DFT results

1. SrPuCl6 in R-3: r2SCAN+rVV10 electron density of states mass 10 m_e, effective density of conduction states at 300 K 8.2e+20 per cm³, distance to the next conduction band of its spin 0.32 eV, distance to the conduction bottom of the other spin 1.04 eV, hole mass 5.6 m_e, hole density of states mass 3.6 m_e
2. ordered Ti₂Ga₀.₅Al₀.₅O in P-6m2: r²SCAN permittivity at 633 nm (ε1) 2.8, permittivity at 633 nm (ε2) 29
3. AgAuTe in C2/m: r2SCAN + SOC (remark: The undoped crystal's own electrons and holes change the coefficient by 10 μV/K or more up to 10²¹ per cm³ at 300 K, up to 10²¹ at 600 K and up to 10²¹ at 900 K, and the second set's often at heavier doping and lower temperature too. Those values hang on the overlap, and on giving electrons and holes the same relaxation time. r2SCAN can close a real gap. HSE06 gives these bands no gap) undoped Seebeck coefficient (300 K) 8 μV/K, undoped Seebeck coefficient (600 K) 15 μV/K, undoped Seebeck coefficient (900 K) 19 μV/K
4. ζ′-Au₅Sn, +1.5% uniaxial strain parallel to [0001]: LDA lowest optical phonon at the zone centre (negative if imaginary) 44.15 cm⁻¹